vanadium oxide (V6O13) [Fmmm], (115) facet, O (out of 5 O) termination above 4 O (out of 5 O) and V by r²SCAN -> magnetization integrated within the sphere around each topmost V atom 0.07 Bohr magnetons
calcium lanthanum molybdenum oxide (CaLa2MoO6) [P2_1/c], (10-1) facet, O termination above O and O by r²SCAN+U -> magnetization integrated within the sphere around each topmost Mo atom 0.95 Bohr magnetons
Ba3Mn2PtO9 [R-3m], (10-14) surface, ending in half a plane of Mn2O2 over 2 O by r²SCAN+U -> magnetization integrated within the sphere around each topmost Mn atom 2.37 Bohr magnetons
B2 CoAl [Pm-3m], (111) surface, ending in half a plane of Co over Al by r²SCAN -> magnetization integrated within the sphere around each topmost Co atom 1.79 Bohr magnetons
GeMoO4 [I4_1md], (110) facet, half a layer of O termination above half a layer of O and GeMo by r²SCAN -> magnetization integrated within the sphere around each topmost Mo atom 0.40 Bohr magnetons
stannite Cu2FeS4Sn, (001) facet, half a layer of Cu termination above 2 S by r²SCAN -> magnetization integrated within the sphere around each topmost Fe atom 3.27 Bohr magnetons
xenotime O4PYb, (101) facet, Yb termination above 2 O by r²SCAN -> magnetization integrated within the sphere around each topmost Yb atom 0.88 Bohr magnetons
Eu3Al2As4 [C2/c], (110) surface, ending in AlAs over Eu by r²SCAN+rVV10 -> magnetization integrated within the sphere around each topmost Eu atom 6.86 Bohr magnetons
barium iridium oxide (Ba4Ir2O9) [P-3m1], (0001) facet, half a layer of Ba termination above BaO3 by r²SCAN -> magnetization integrated within the sphere around each topmost Ir atom 0.76 Bohr magnetons
barium manganese germanide (BaMnGe) [P4/nmm], (001) facet, Ba termination above Ge by r²SCAN -> magnetization integrated within the sphere around each topmost Mn atom 4.06 Bohr magnetons
Co4Ni3 [Immm], (001) surface, ending in half a plane of Ni over Co, Ni, Co and Co by r²SCAN -> magnetization integrated within the sphere around each topmost Ni atom 0.86 Bohr magnetons, magnetization integrated within the sphere around each topmost Co atom 2.05 Bohr magnetons
erbium cobalt silicide (ErCoSi) [Pnma], (101) facet, Er termination above ErSi by r²SCAN (remark: 4f moments left out) -> magnetization integrated within the sphere around each topmost Co atom 0.37 Bohr magnetons
hexagonal GeMn3 [P6_3/mmc], (0001) facet, GeMn3 termination above GeMn3 by r²SCAN -> magnetization integrated within the sphere around each topmost Mn atom 3.78 Bohr magnetons
Y3Co3Al intermetallic [Cmcm], (100) facet, Y3Co3Al termination above Y3Co3Al by r²SCAN -> magnetization integrated within the sphere around each topmost Co atom 1.48 Bohr magnetons
B2Mg3MnO8 [C2/m], (100) facet, O termination above Mg, O and B by r²SCAN+U -> magnetization integrated within the sphere around each topmost Mn atom 2.79 Bohr magnetons
CoC2O4·2H2O [C2/c], (001) facet, 2 O termination above CH2, pattern: 1 of 2 that end so by r²SCAN+U+rVV10 -> magnetization integrated within the sphere around each topmost Co atom 2.60 Bohr magnetons